Calculated properties

MnCrIr6 intermetallic in #187 | GGA-PBEsol | energy of mixing ΔE_mix (reference states: CrIr3 and MnIr3, both in space group P63/mmc) -1.545 meV per atom | Poisson's ratio νH in the Hill approximation 0.274 | longitudinal sound speed in the polycrystalline material 5.435 km/s | vt (polycrystal) 3.033 km/s | elastic-constant Debye temperature TD 423.7 K
dehydroxylated pyrophyllite (Al2Si4O11) | r2SCAN+rVV10 and r2SCAN | frequency of the most intense IR-active phonon 1033 1/cm | IR intensity of the most intense mode 2520 km/mol | IR intensity summed over all modes 12799 km/mol | highest polar LO phonon frequency 1253 1/cm